When RbAg2F5 in C2/c is calculated with r2SCAN shifted to the HSE06 gap, the n_∞ is 1.96, the optical permittivity ε_opt is 3.82, the 589 nm refractive index is 2.35, the optical birefringence (λ → ∞) is 0.540, the birefringence at a wavelength of 589 nm is 0.930 and the optical absorption edge at 1 μm⁻¹ (direct transitions only) is 2.54 eV.
We ran r2SCAN shifted to the HSE06 gap on K2NaPbF6 in P21/c and found that its n_∞ is 1.63, its optical permittivity ε_opt is 2.65, its 589 nm refractive index is 1.44, its optical birefringence (λ → ∞) is 0.062, its birefringence at a wavelength of 589 nm is 0.106 and its optical absorption edge at 1 μm⁻¹ (direct transitions only) is 1.55 eV.
We ran r2SCAN+rVV10 shifted to the HSE06 gap on PbCPH6Cl3 in Pm and found that its n_∞ is 1.94, its optical permittivity ε_opt is 3.78, its 589 nm refractive index is 2.03, its optical birefringence (λ → ∞) is 0.063, its birefringence at a wavelength of 589 nm is 0.072 and its Abbe number (ν_d) is 14.
We ran r2SCAN+U shifted to the HSE06 gap on Li2CeCoO4 in I-42m and found that its n_∞ is 2.23, its optical permittivity ε_opt is 4.99, its 589 nm refractive index is 2.47, its optical birefringence (λ → ∞) is 0.020, its birefringence at a wavelength of 589 nm is 0.006 and its optical absorption edge at 1 μm⁻¹ (direct transitions only) is 2.62 eV.
When K3LuSb2O6 in P-3m1 is calculated with r2SCAN shifted to the HSE06 gap, the n_∞ is 1.87, the optical permittivity ε_opt is 3.49, the 589 nm refractive index is 1.92, the optical birefringence (λ → ∞) is 0.076, the birefringence at a wavelength of 589 nm is 0.096 and the Abbe number (ν_d) is 21.
When KMn2VCl8 in C2/m is calculated with r2SCAN+U+rVV10 shifted to the HSE06 gap, the n_∞ is 1.81, the optical permittivity ε_opt is 3.28, the 589 nm refractive index is 1.86, the optical birefringence (λ → ∞) is 0.037, the birefringence at a wavelength of 589 nm is 0.055 and the optical absorption edge at 1 μm⁻¹ (direct transitions only) is 2.78 eV.
We ran r2SCAN+rVV10 shifted to the HSE06 gap on CsNbS3 in P21/m and found that its n_∞ is 2.53, its optical permittivity ε_opt is 6.39, its 589 nm refractive index is 3.04, its optical birefringence (λ → ∞) is 0.571, its birefringence at a wavelength of 589 nm is 1.394 and its optical absorption edge at 1 μm⁻¹ (direct transitions only) is 1.55 eV.
When Ba2CdNpS5 in Cmc21 is calculated with r2SCAN+rVV10 shifted to the HSE06 gap, the n_∞ is 2.32, the optical permittivity ε_opt is 5.39, the 589 nm refractive index is 2.45, the optical birefringence (λ → ∞) is 0.092, the birefringence at a wavelength of 589 nm is 0.127 and the optical absorption edge at 1 μm⁻¹ (direct transitions only) is 2.61 eV.
When Co3Mn3Sb2O16 in P1 is calculated with r2SCAN+U shifted to the HSE06 gap, the n_∞ is 2.40, the optical permittivity ε_opt is 5.74, the 589 nm refractive index is 2.56, the optical birefringence (λ → ∞) is 0.188, the birefringence at a wavelength of 589 nm is 0.241 and the optical absorption edge at 1 μm⁻¹ (direct transitions only) is 2.64 eV.
When C14H14FeO7 in P21 is calculated with r2SCAN+rVV10 shifted to the HSE06 gap, the n_∞ is 1.72, the optical permittivity ε_opt is 2.97, the 589 nm refractive index is 1.76, the optical birefringence (λ → ∞) is 0.035, the birefringence at a wavelength of 589 nm is 0.038 and the Abbe number (ν_d) is 29.
When SrCu2S2 in Fddd is calculated with r2SCAN shifted to the HSE06 gap, the n_∞ is 2.64, the optical permittivity ε_opt is 6.94, the 589 nm refractive index is 2.93, the optical birefringence (λ → ∞) is 0.154, the birefringence at a wavelength of 589 nm is 0.186 and the optical absorption edge at 1 μm⁻¹ (direct transitions only) is 2.15 eV.
When Sr4Ta2O9 in P21/c is calculated with r2SCAN shifted to the HSE06 gap, the n_∞ is 1.95, the optical permittivity ε_opt is 3.79, the 589 nm refractive index is 1.98, the optical birefringence (λ → ∞) is 0.033, the birefringence at a wavelength of 589 nm is 0.035 and the Abbe number (ν_d) is 38.
We ran r2SCAN+U shifted to the HSE06 gap on Mg30NiCoO32 in P4/mmm and found that its n_∞ is 1.70, its optical permittivity ε_opt is 2.91, its 589 nm refractive index is 1.72, its optical birefringence (λ → ∞) is 0.000, its birefringence at a wavelength of 589 nm is 0.000 and its Abbe number (ν_d) is 64.
We ran r2SCAN shifted to the HSE06 gap on Cs2CaPu3O12 in P-1 and found that its n_∞ is 2.06, its optical permittivity ε_opt is 4.26, its 589 nm refractive index is 2.21, its optical birefringence (λ → ∞) is 0.130, its birefringence at a wavelength of 589 nm is 0.303 and its optical absorption edge at 1 μm⁻¹ (direct transitions only) is 2.51 eV.
When CsNbV2O8 in P21/m is calculated with r2SCAN shifted to the HSE06 gap, the n_∞ is 2.01, the optical permittivity ε_opt is 4.03, the 589 nm refractive index is 2.08, the optical birefringence (λ → ∞) is 0.052, the birefringence at a wavelength of 589 nm is 0.054 and the Abbe number (ν_d) is 18.
When Cd3PCl3 in Pnma is calculated with r2SCAN+rVV10 shifted to the HSE06 gap, the n_∞ is 2.13, the optical permittivity ε_opt is 4.52, the 589 nm refractive index is 2.23, the optical birefringence (λ → ∞) is 0.059, the birefringence at a wavelength of 589 nm is 0.064 and the Abbe number (ν_d) is 15.
We ran r2SCAN+rVV10 shifted to the HSE06 gap on Rb2KSbS4 in I-42m and found that its n_∞ is 1.99, its optical permittivity ε_opt is 3.97, its 589 nm refractive index is 2.08, its optical birefringence (λ → ∞) is 0.007, its birefringence at a wavelength of 589 nm is 0.007 and its Abbe number (ν_d) is 16.
We ran r2SCAN+rVV10 shifted to the HSE06 gap on ordered Mg0.5Cd0.5Te in P3m1 and found that its n_∞ is 2.77, its optical permittivity ε_opt is 7.70, its 589 nm refractive index is 3.21, its optical birefringence (λ → ∞) is 0.134, its birefringence at a wavelength of 589 nm is 0.227 and its optical absorption edge at 1 μm⁻¹ (direct transitions only) is 1.95 eV.
We ran r2SCAN shifted to the HSE06 gap on K2SrP4O12 in I-4 and found that its n_∞ is 1.55, its optical permittivity ε_opt is 2.39, its 589 nm refractive index is 1.56, its optical birefringence (λ → ∞) is 0.011, its birefringence at a wavelength of 589 nm is 0.011 and its Abbe number (ν_d) is 83.
When Tl2VF6 in C2/m is calculated with r2SCAN+U shifted to the HSE06 gap, the n_∞ is 1.78, the optical permittivity ε_opt is 3.18, the 589 nm refractive index is 1.82, the optical birefringence (λ → ∞) is 0.048, the birefringence at a wavelength of 589 nm is 0.051 and the Abbe number (ν_d) is 33.
When CsGeI2Br in Cm is calculated with r2SCAN+rVV10 shifted to the HSE06 gap, the n_∞ is 2.55, the optical permittivity ε_opt is 6.52, the 589 nm refractive index is 3.05, the optical birefringence (λ → ∞) is 0.510, the birefringence at a wavelength of 589 nm is 0.961 and the optical absorption edge at 1 μm⁻¹ (direct transitions only) is 1.21 eV.
When TlBi2InO6 in R3 is calculated with r2SCAN shifted to the HSE06 gap, the n_∞ is 2.33, the optical permittivity ε_opt is 5.43, the 589 nm refractive index is 2.45, the optical birefringence (λ → ∞) is 0.087, the birefringence at a wavelength of 589 nm is 0.114 and the Abbe number (ν_d) is 14.
We ran r2SCAN+rVV10 shifted to the HSE06 gap on C5H7N2O3PZn in P21/c and found that its n_∞ is 1.75, its optical permittivity ε_opt is 3.06, its 589 nm refractive index is 1.79, its optical birefringence (λ → ∞) is 0.262, its birefringence at a wavelength of 589 nm is 0.300 and its Abbe number (ν_d) is 23.
We ran r2SCAN shifted to the HSE06 gap on IrP3O9 in Cc and found that its n_∞ is 1.73, its optical permittivity ε_opt is 3.00, its 589 nm refractive index is 1.75, its optical birefringence (λ → ∞) is 0.037, its birefringence at a wavelength of 589 nm is 0.042 and its Abbe number (ν_d) is 49.